Computed values

Calculations on La(H₂PO₂)₃·H₂O (space group P-1) with r2SCAN+rVV10 yield an elastic stiffness C45 of -2.5 GPa, an elastic stiffness C46 of 0.2 GPa and an elastic stiffness C56 of 0.1 GPa.

With AM05, we obtain for rocksaline MgMoN₂ (+1% uniaxial deformation along [0001]) (remark: without LO-TO splitting) a highest phonon wavenumber at q = 0 (without LO–TO splitting) of 775 1/cm.